2H-AlN, Be–Hf complex (BeAl–HfAl) by PBE0 => transition level above valence band (+1/0) 0.83 eV, transition level above valence band (0/-1) 5.76 eV
Sr2BaPBi [P4/mmm, no. 123] by PET-MAD-S 1.6 (machine-learned potential) => volume 40.6 Å³ per atom
Nb4WGe3 [I4/mcm, no. 140] by r2SCAN meta-GGA => elastic constant (C11) 380 GPa, elastic constant (C12) 141 GPa, elastic constant (C13) 110 GPa, elastic constant (C33) 368 GPa, elastic constant (C44) 89.8 GPa, elastic constant (C66) 122 GPa
Ti2PdPt [Cmmm, no. 65] by r2SCAN meta-GGA => magnon bandwidth 601 meV
LiV3I8 [R-3m, no. 166] by r2SCAN meta-GGA => Curie temperature 102 K, mean field temperature 144 K, Curie Weiss temperature 144 K
SrCu2Te2 [P-3m1, no. 164] by BEEF-vdW => hole mass (harmonic mean over directions) 0.209 m_e
GeBiSbTe4 [C2/m], sheet, 2 layers by r2SCAN+rVV10 => mean electron effective mass 0.10 electron masses
K3Ag2PuBr9 [C2/m] by r2SCAN+U => plasma frequency 0.64 eV, rms Fermi velocity 1.16 ×10⁵ m/s, resistivity times mean free path 161 ×10⁻¹⁶ Ω m², lowest plasma frequency 0.47 eV, highest plasma frequency 0.74 eV, resistivity times mean free path along best axis 124 ×10⁻¹⁶ Ω m²
EuRhGa [P4/nmm] by DFT (PBEsol) => lowest optical phonon at the zone centre (negative if imaginary) 77.57 cm⁻¹
RbMgBi [P4/nmm] by r2SCAN meta-GGA => density 4.90 g/cm³, energy above competing phases -142 meV/atom, cohesive energy 2.20 eV/atom
Ca3IrO6 [R-3, no. 148] by HSE06 hybrid DFT => electronic permittivity 4.31, refractive index 2.08, birefringence 0.076, reflectance below the gap 0.122, electronic polarisability 17.3 Å³ per formula unit
AlV3O9 [C2/c, no. 15] by GW (G₀W₀@r2SCAN) => computed band gap 4.57 eV
CaTaF7 [P21/m, no. 11] by r2SCAN meta-GGA => cohesive energy with spin-orbit coupling 5.53 eV/atom
In2Al2N3As [Cmm2, no. 35] by HSE06 hybrid DFT => formation energy -0.34 eV per atom
Ba2Cu2FeF12 [P-1] by r2SCAN+U => nearest neighbours (Cu–F) 1.86 Å, nearest neighbours (Fe–F) 1.90 Å, nearest neighbours (Ba–F) 2.70 Å
(101)-oriented ZnSnBi2 surface [I-42d, no. 122], top layer a half-occupied layer of Bi, then Zn by r2SCAN+rVV10 => surface energy 0.57 J/m²
Sr4Hf3O10 [I4/mmm, no. 139] by r2SCAN meta-GGA => electronic permittivity by r2SCAN 3.94
Na2MgRhO4 [P2/m, no. 10] by r2SCAN meta-GGA => computed band gap 0.00 eV
Ca6Pt2Au [Immm, no. 71] by r2SCAN meta-GGA => electrons per atom (filled shells, Pt 5d) 9.6, band centre from the Fermi level (filled shells, Pt 5d) -3.21 eV, electrons per atom (filled shells, Au 5d) 9.9, band centre from the Fermi level (filled shells, Au 5d) -5.13 eV
MgCdO2 [Cm, no. 8], F atom occupying an O lattice site (FO), Wyckoff 2a (0.31, 0, 0.46), at the chemical potential limit that most favors the defect by r2SCAN with HSE06 band edges => formation energy with Fermi level in mid gap -0.69 eV
Cs2Sr(CO3)2 [R-3m] by r2SCAN with spin–orbit coupling => valence spin splitting 0.00 meV, valence spin splitting coefficient α 0.00 eV Å, conduction spin splitting 0.00 meV, conduction spin splitting coefficient α 0.00 eV Å
Y3Cu4Ge2Si2 [Immm] by r2SCAN meta-GGA => mean Bader basin volume (Y) 14.9 Å³, mean Bader basin volume (Cu) 14.6 Å³, mean Bader basin volume (Ge) 23.4 Å³, mean Bader basin volume (Si) 19.0 Å³
Na2Pt(OH)6 [P-3, no. 147] by r2SCAN+rVV10 and r2SCAN => electron Frohlich coupling 3.20, electron polaron binding 204 meV, hole Frohlich coupling 4.80, hole polaron binding 311 meV, mean longitudinal polar phonon 61 meV
Zr2Cd [P63/mmc, no. 194], in the Zr2In lattice by DFT (PBEsol) (remark: doubtful) => lowest optical phonon at the zone centre (negative if imaginary) 31.89 cm⁻¹
Sr2MgPd4Si3 [P-4m2] by r2SCAN meta-GGA => mean Bader charge (Sr) 1.39 e, mean Bader charge (Mg) 1.51 e, mean Bader charge (Pd) -1.10 e, mean Bader charge (Si) 0.04 e
chalcopyrite MgSiP2 [I-42d], +0.5% uniaxial strain along [100] by DFT (PBEsol) => mean electron effective mass 0.35 electron masses
MgCdSe2 [P3m1, no. 156], Cd interstitial (Cd_i) by r2SCAN+rVV10 with HSE06 band edges (remark: further charges may be stable) => transition level below conduction band (+2/+1) 0.72 eV, transition level above valence band (+1/0) 1.86 eV, transition level below conduction band (+1/0) 0.50 eV
Ti6MoSn [Pm-3] by r2SCAN+SOC => computed band gap 0.00 eV
BiIrSe [Pbca, no. 61] by r2SCAN+rVV10 => volume 21.5 Å³ per atom
AcScF6 [R-3, no. 148], self-trapped electron by r2SCAN meta-GGA => trapping energy 1.68 eV, level below conduction band 3.64 eV, distortion energy 1.96 eV
Ba2Pt2Ge [C2/c] by r2SCAN meta-GGA => unscreened plasma energy of free electrons 2.11 eV, least unscreened plasma energy over polarisations 1.48 eV, lowest plasmon 10.95 eV, sunlight absorbed by an opaque piece 50 %, daylight through a 10 nm film 31 %, width of hyperbolic range 0.00 eV
Ni2Pt3Ag [P-3m1, no. 164] by r2SCAN meta-GGA => states at the Fermi level 0.62 per eV per atom